DFT results

- monoclinic hafnium oxide (space group P2_1/c, #14): GGA-PBE conventional cell volume 141.5 Å³, number of formula units Z 4, volume per atom 11.79 Å³
- Ru4Cu3Ag (space group R-3m, #166): PET-OMAD-S (machine-learned potential) conventional cell volume (hexagonal axes) 316.0 Å³, number of formula units Z 3
- La6CO3N2 (space group C2/m, #12): r2SCAN meta-GGA conventional cell volume (Z = 2) 437.8 Å³
- LaMgPd2Ga (space group I-4m2, #119): r2SCAN meta-GGA conventional cell volume 204.5 Å³, number of formula units Z 2
- GeSi7 (space group C2/m, #12): PET-OMat-S (machine-learned potential) conventional cell volume 664.3 Å³, number of formula units Z 4
- TaWN2 (space group Pmn2_1, #31): PET-MAD-S 1.6 (machine-learned potential) conventional cell volume 98.83 Å³, number of atoms in the cell 8
- Ca2Au2AsP (space group C2/m, #12): rev-vdW-DF2 conventional cell volume 521.8 Å³, number of formula units Z 4
- gold(I) chloride (space group I4_1/amd, #141): r2SCAN+rVV10 conventional cell volume 388.2 Å³, number of formula units Z 8
- Na2PtTe2 (space group Cmc2_1, #36): r2SCAN meta-GGA conventional cell volume 549.6 Å³, number of atoms in the cell 20
- Al3GaAs4 (space group P-43m, #215): GGA-PBEsol conventional cell volume 183.0 Å³, number of atoms in the cell 8
- Sc2PdAl (space group Fm-3m, #225): r2SCAN meta-GGA conventional cell volume 301.4 Å³, number of formula units Z 4
- ZrNb2Mo (space group Cmmm, #65): MACE-MPA-0 (machine-learned potential) conventional cell volume 148.5 Å³, number of atoms in the cell 8
- Pt2CuAl3 (space group P4/mmm, #123): r2SCAN meta-GGA conventional cell volume 83.69 Å³, number of formula units Z 1
- Re5Ga4Si6 (space group P4/n): r2SCAN meta-GGA conventional cell volume (30 atoms) 403.8 Å³
- MoGe (space group P2_13, #198): PET-OMat-S (machine-learned potential) conventional cell volume 124.8 Å³, number of atoms in the cell 8
- MgTi4InN2 (space group P-6m2): MS-B86bl conventional cell volume 117.1 Å³, number of atoms in the cell 8
- Sr2CaGa2P4 (space group P1): r2SCAN meta-GGA conventional cell volume (18 atoms) 433.5 Å³
- BiFeO4 (space group P2/c, #13): r2SCAN meta-GGA conventional cell volume (Z = 2) 141.4 Å³
- SrSn4Te5 (space group I4, #79): r2SCAN+rVV10 conventional cell volume (20 atoms) 662.2 Å³, volume per atom 33.11 Å³
- Sc6SbSe5 (space group C2/m, #12): r2SCAN meta-GGA conventional cell volume 508.9 Å³, number of atoms in the cell 24
- Ti2CuPdGa2 (space group P-6m2): TM conventional cell volume 87.73 Å³, number of atoms in the cell 6
- MoWO6 (space group P4/n): rev-vdW-DF2 conventional cell volume 216.6 Å³, number of atoms in the cell 16
- LiDySiO4 (space group Pnma, #62): r2SCAN meta-GGA conventional cell volume (28 atoms) 333.8 Å³
- MgCdNF (space group P3m1, #156): GGA-PBEsol conventional cell volume 61.17 Å³, number of formula units Z 1, volume per atom 15.29 Å³